Cs2YbBrCl3 in I4mm; r2SCAN shifted to the HSE06 gap+SOC; refractive index at long wavelengths: 1.67; electronic permittivity: 2.80; refractive index at 589 nm: 1.73; birefringence at long wavelengths: 0.020; birefringence at 589 nm: 0.044; onset of direct absorption at 1 per μm: 2.64 eV
ZnNiOS in P63mc; r2SCAN shifted to the HSE06 gap; refractive index at long wavelengths: 2.57; electronic permittivity: 6.58; refractive index at 589 nm: 2.78; birefringence at long wavelengths: 0.092; birefringence at 589 nm: 0.162; Abbe number: 7.7
Rb2N2F in C2/m; r2SCAN shifted to the HSE06 gap; refractive index at long wavelengths: 2.34; electronic permittivity: 5.46; birefringence at long wavelengths: 1.565; birefringence at 589 nm: 2.839; onset of direct absorption at 1 per μm: 1.64 eV
FrCr5S8 in C2/m; r2SCAN shifted to the HSE06 gap; refractive index at long wavelengths: 2.85; electronic permittivity: 8.15; refractive index at 589 nm: 3.37; birefringence at long wavelengths: 0.160; birefringence at 589 nm: 0.160; onset of direct absorption at 1 per μm: 2.21 eV
NaPuF5 in P-1; r2SCAN shifted to the HSE06 gap; refractive index at long wavelengths: 1.56; electronic permittivity: 2.44; refractive index at 589 nm: 1.58; birefringence at long wavelengths: 0.043; birefringence at 589 nm: 0.043; Abbe number: 46
TlPbAsF6 in P3; r2SCAN+rVV10 shifted to the HSE06 gap; refractive index at long wavelengths: 1.82; electronic permittivity: 3.32; refractive index at 589 nm: 1.86; birefringence at long wavelengths: 0.009; birefringence at 589 nm: 0.004; Abbe number: 30
C6H11NO3S in C2; r2SCAN+rVV10 shifted to the HSE06 gap; refractive index at long wavelengths: 1.62; electronic permittivity: 2.62; refractive index at 589 nm: 1.63; birefringence at long wavelengths: 0.088; birefringence at 589 nm: 0.094; Abbe number: 54
C17H16O2S in P-1; r2SCAN+rVV10 shifted to the HSE06 gap; refractive index at long wavelengths: 1.82; electronic permittivity: 3.32; refractive index at 589 nm: 1.88; birefringence at long wavelengths: 0.301; birefringence at 589 nm: 0.368; Abbe number: 17
CdCo2F6 in P-31m; r2SCAN+U shifted to the HSE06 gap; refractive index at long wavelengths: 1.55; electronic permittivity: 2.40; refractive index at 589 nm: 1.56; birefringence at long wavelengths: 0.030; birefringence at 589 nm: 0.032; Abbe number: 59
Ag2CdGeTe4 in I-4; r2SCAN+rVV10 shifted to the HSE06 gap; refractive index at long wavelengths: 3.23; electronic permittivity: 10.4; refractive index at 589 nm: 2.75; birefringence at long wavelengths: 0.032; birefringence at 589 nm: 0.114; onset of direct absorption at 1 per μm: 0.89 eV
Mg3ReN4 in Pmn21; r2SCAN shifted to the HSE06 gap; refractive index at long wavelengths: 3.21; electronic permittivity: 10.3; refractive index at 589 nm: 1.63; birefringence at long wavelengths: 0.275; birefringence at 589 nm: 0.571; onset of direct absorption at 1 per μm: 1.08 eV
Bi2TeO6 in Cmce; r2SCAN shifted to the HSE06 gap; refractive index at long wavelengths: 2.25; electronic permittivity: 5.08; refractive index at 589 nm: 2.33; birefringence at long wavelengths: 0.063; birefringence at 589 nm: 0.076; Abbe number: 22
Cs3USe4 in P2/c; r2SCAN+rVV10 shifted to the HSE06 gap; refractive index at long wavelengths: 2.22; electronic permittivity: 4.94; refractive index at 589 nm: 2.56; birefringence at long wavelengths: 0.112; birefringence at 589 nm: 0.291; onset of direct absorption at 1 per μm: 2.15 eV
Rb4K2In2O5 in C2/m; r2SCAN shifted to the HSE06 gap; refractive index at long wavelengths: 1.92; electronic permittivity: 3.67; refractive index at 589 nm: 2.08; birefringence at long wavelengths: 0.178; birefringence at 589 nm: 0.386; onset of direct absorption at 1 per μm: 2.60 eV
RbZnScSe3 in Cmcm; r2SCAN+rVV10 shifted to the HSE06 gap; refractive index at long wavelengths: 2.40; electronic permittivity: 5.74; refractive index at 589 nm: 2.58; birefringence at long wavelengths: 0.171; birefringence at 589 nm: 0.267; onset of direct absorption at 1 per μm: 2.68 eV
BiTiO3Cl in C2/m; r2SCAN shifted to the HSE06 gap+SOC; refractive index at long wavelengths: 2.31; electronic permittivity: 5.32; refractive index at 589 nm: 2.41; birefringence at long wavelengths: 0.140; birefringence at 589 nm: 0.166; Abbe number: 16
RbCaErBr6 in P-31c; r2SCAN+rVV10 shifted to the HSE06 gap; refractive index at long wavelengths: 1.72; electronic permittivity: 2.95; refractive index at 589 nm: 1.75; birefringence at long wavelengths: 0.008; birefringence at 589 nm: 0.008; Abbe number: 34
orthorhombic lead chromate; r2SCAN shifted to the HSE06 gap; refractive index at long wavelengths: 2.30; electronic permittivity: 5.30; refractive index at 589 nm: 2.44; birefringence at long wavelengths: 0.099; birefringence at 589 nm: 0.148; Abbe number: 11; vs expt.: PbCrO4 (P21/c): size of the birefringence = 0.37 (chrome yellow pigment); PbCrO4 (crocoite, P21/c): refractive index = 2.31
Ca2MnTiO6 in P21/c; r2SCAN+U shifted to the HSE06 gap; refractive index at long wavelengths: 2.35; electronic permittivity: 5.50; refractive index at 589 nm: 2.48; birefringence at long wavelengths: 0.010; birefringence at 589 nm: 0.018; Abbe number: 12
Cs2ZrAg2Po4 in C222; r2SCAN+rVV10 shifted to the HSE06 gap; refractive index at long wavelengths: 2.66; electronic permittivity: 7.06; refractive index at 589 nm: 3.15; birefringence at long wavelengths: 0.021; birefringence at 589 nm: 0.135; onset of direct absorption at 1 per μm: 2.19 eV
Sr3Ca4Sn4 in Immm; r2SCAN shifted to the HSE06 gap; refractive index at long wavelengths: 3.75; electronic permittivity: 14.1; refractive index at 589 nm: 4.39; birefringence at long wavelengths: 0.499; birefringence at 589 nm: 1.399; onset of direct absorption at 1 per μm: 0.55 eV
RbAmCl6 in C2/m; r2SCAN+rVV10 shifted to the HSE06 gap; refractive index at long wavelengths: 2.12; electronic permittivity: 4.50; refractive index at 589 nm: 2.75; birefringence at long wavelengths: 0.090; birefringence at 589 nm: 0.303; onset of direct absorption at 1 per μm: 1.67 eV
PdP2O7 in P21/c; r2SCAN shifted to the HSE06 gap; refractive index at long wavelengths: 2.12; electronic permittivity: 4.48; refractive index at 589 nm: 2.28; birefringence at long wavelengths: 0.202; birefringence at 589 nm: 0.302; onset of direct absorption at 1 per μm: 2.90 eV
NiP4O11 in P21/c; r2SCAN+U shifted to the HSE06 gap; refractive index at long wavelengths: 1.58; electronic permittivity: 2.51; refractive index at 589 nm: 1.60; birefringence at long wavelengths: 0.038; birefringence at 589 nm: 0.039; Abbe number: 76
CsRbTiTe3 in C2/m; r2SCAN+rVV10 shifted to the HSE06 gap; refractive index at long wavelengths: 2.33; electronic permittivity: 5.44; refractive index at 589 nm: 2.76; birefringence at long wavelengths: 0.231; birefringence at 589 nm: 1.066; onset of direct absorption at 1 per μm: 1.72 eV
RuIn3 in P42/mnm; r2SCAN shifted to the HSE06 gap; refractive index at long wavelengths: 4.37; electronic permittivity: 19.1; refractive index at 589 nm: 4.78; birefringence at long wavelengths: 0.022; birefringence at 589 nm: 1.223; onset of direct absorption at 1 per μm: 1.14 eV
Tm2HgSe4 in Fd-3m; r2SCAN+rVV10 shifted to the HSE06 gap (remark: 4f levels left out); refractive index at long wavelengths: 2.84; electronic permittivity: 8.08; refractive index at 589 nm: 2.91; onset of direct absorption at 1 per μm: 0.62 eV; theoretical onset above band gap: 0.00 eV; onset of direct absorption at 10 per μm: 2.76 eV
barium molybdate in C2/m; r2SCAN shifted to the HSE06 gap; refractive index at long wavelengths: 1.85; electronic permittivity: 3.42; refractive index at 589 nm: 1.89; birefringence at long wavelengths: 0.062; birefringence at 589 nm: 0.067; Abbe number: 35
CrBrCl2 in C2/m; r2SCAN+U+rVV10 shifted to the HSE06 gap; refractive index at long wavelengths: 2.06; electronic permittivity: 4.23; refractive index at 589 nm: 2.14; birefringence at long wavelengths: 0.126; birefringence at 589 nm: 0.157; Abbe number: 16
ordered LiGa0.5Al0.5O2 in Pmn21; r2SCAN shifted to the HSE06 gap; refractive index at long wavelengths: 1.66; electronic permittivity: 2.75; refractive index at 589 nm: 1.68; birefringence at long wavelengths: 0.017; birefringence at 589 nm: 0.018; Abbe number: 56
C5H8Cu2N4 in Pna21; r2SCAN+rVV10 shifted to the HSE06 gap; refractive index at long wavelengths: 1.81; electronic permittivity: 3.29; refractive index at 589 nm: 1.87; birefringence at long wavelengths: 0.087; birefringence at 589 nm: 0.093; Abbe number: 20
Er2CuB4O10 in P21/c; r2SCAN shifted to the HSE06 gap; refractive index at long wavelengths: 1.79; electronic permittivity: 3.22; refractive index at 589 nm: 1.81; birefringence at long wavelengths: 0.054; birefringence at 589 nm: 0.060; Abbe number: 61